DFT results

Calculations on H at an interstitial site paired with an Al-site vacancy in rhombohedral perovskite LaAlO3 with HSE06 (remark: the host may rearrange around v_Al–H_i(0); the host may rearrange around v_Al(-1); a level of v_Al–H_i may be missing) yield a binding energy (positive if they attract) (v_Al(-1) + H_i(+1) → v_Al–H_i(0)) of 2.10 eV.
With r²SCAN+U+rVV10, we obtain for RbMnRhCl6 (P312, trigonal) a hole mass (in the ab plane) of 10 m_e and a hole mass (along c) of 24 m_e.
Calculations on AsSeCl (P3m1, trigonal) (+3% biaxial strain in the (0001) plane, other dimensions held) with LDA yield a lowest optical phonon at the zone centre (negative if imaginary) of 103.7 cm⁻¹.
With HSE06, we obtain for Na2Ba6Nb2O9(PO4)2 (P-3m1, trigonal) a calculated band gap of 4.68 eV.
Calculations on the (221) surface of Ti2WRe (Fm-3m) with PBEsol yield a surface energy of 2.88 J/m2.
Calculations on Ti(SeO3)2 (P21/c, monoclinic) with r²SCAN yield a static dielectric constant of 26.8.
With r²SCAN+rVV10 and r²SCAN, we obtain for Ca2MgSb2 (Cmc21, orthorhombic) an elastic constant (C44) of 20.5 GPa, an elastic constant (C55) of 33.3 GPa and an elastic constant (C66) of 36.5 GPa.
Calculations on N on O's site in C14H11LiO4 (P-1) (site 2i at 0.47 0.93 0.12, in equilibrium with the phases into which the crystal would decompose) with r²SCAN+rVV10 with HSE06 band edges yield a formation energy with Fermi level in mid gap of 2.61 eV.
Calculations on a Ga-site vacancy in chalcopyrite CuGaS2 (I-42d, tetragonal) with r²SCAN with HSE06 band edges (remark: further charges may be stable) yield a unpaired electrons (charge 0) of 1, a unpaired electrons (charge -2) of 1 and a unpaired electrons (charge -3) of 0.00.
With r²SCAN+rVV10, we obtain for Li2SrI4 (C2/m, monoclinic) a hole mass (at 2° from the normal to the bc plane) of 0.74 m_e, a hole mass (along b) of 1.6 m_e and a hole mass (at 2° from c) of 5.6 m_e.
Calculations on Ta3RhAl2C (Fd-3m) with r²SCAN yield a states at the Fermi level per eV per atom of its element (Ta 5d) of 0.46, a states at the Fermi level per eV per atom of its element (Rh 4d) of 0.43, a states at the Fermi level per eV per atom of its element (Al 3p) of 0.085 and a states at the Fermi level per eV per atom of its element (C 2p) of 0.086.
With r²SCAN with HSE06 band edges, we obtain for a Br-site vacancy in TbBi2O4Br (P4/mmm, tetragonal) (in the growth that favours it most) a formation energy with Fermi level at valence band top (charge +1) of -1.68 eV and a formation energy with Fermi level at valence band top (charge 0) of 0.59 eV.
Calculations on MgHfO3 (R3c, rhombohedral) with G0W0 from r²SCAN yield a calculated excess of the least direct gap over the band gap by G0W0, before the exciton of 0.02 eV.
With r²SCAN, we obtain for the 119Sn Mössbauer resonance in PdPt6Sn (P4/mmm, tetragonal) an isomer shift against CaSnO3 or SnO2 (Sn) of 1.10 mm/s, a quadrupole splitting (Sn) of 0.22 mm/s, a field gradient Vzz (Sn) of -2.63 ×10²¹ V/m² and a field gradient's asymmetry (Sn) of 0.00.
With r²SCAN+rVV10, we obtain for CoTh6Cl15 (Im-3m, cubic) an energy above hull of 0.0 meV/atom, a cohesive energy of 5.08 eV/atom, a density of 4.81 g/cm³ and a formation energy with spin-orbit coupling of -2.228 eV/atom.
With r²SCAN+rVV10, we obtain for CH2HgN5 (P21/c, monoclinic) an electron mass within layers of 0.67 m_e, an electron density of states mass of 0.92 m_e, an effective density of conduction states at 300 K of 2.2e+19 per cm³, a distance to the next conduction band of 0.34 eV, a hole mass of 1.4 m_e and a hole mass within layers of 1.6 m_e.
With GW (G0W0 from HSE06), we obtain for MgZn4SSe4 (I-4m2, tetragonal) (on the lattice of CdZn4SSe4) a calculated band gap of 3.07 eV.
With r²SCAN, we obtain for a dilute solid solution of zirconium in orthorhombic PtSi (Pnma, orthorhombic) (remark: it replaces Pt; with a chemical potential of -1.38 eV for the replaced atom) a heat of solution from its element of -0.50 eV.
Calculations on Hg2Pb2SnSe5 (I4/mmm, tetragonal) (at 4 GPa) with r²SCAN yield a calculated band gap of 0.00 eV.
Calculations on Rb2AgSnBr5 (Cmc21, orthorhombic) with r²SCAN+rVV10 yield a nearest neighbours (Ag–Br) of 2.61 Å, a nearest neighbours (Sn–Br) of 2.96 Å and a nearest neighbours (Rb–Br) of 3.32 Å.
With vdW-DF-C09, we obtain for FeRhPt4 (Amm2, orthorhombic) a net magnetic moment of 0.77 μB/atom.
With r²SCAN+rVV10, we obtain for Na2In2GeS6 (Cc) a mean Bader basin volume (Na) of 10.2 Å³, a mean Bader basin volume (In) of 18.2 Å³, a mean Bader basin volume (Ge) of 12.4 Å³ and a mean Bader basin volume (S) of 34.1 Å³.
With r²SCAN, we obtain for La2Ga3Al3 (Pm, monoclinic) a mean Bader charge (La) of 1.33 e, a mean Bader charge (Ga) of -0.92 e and a mean Bader charge (Al) of 0.03 e.
Calculations on Sc3Rh2IrSn3 (P-62m, hexagonal) with r²SCAN yield a reflectance (450 nm) of 45 %, a reflectance (550 nm) of 50 %, a reflectance (633 nm) of 52 % and a reflectance (650 nm) of 50 %.